First-principles data

DFT (r2SCAN) predicts that the Ti3Pd5/ZnS(001) interface has an interface energy of 0.17 J/m².
DFT (r2SCAN) predicts that the TiC/Si(001) interface has an interface energy of 1.01 J/m².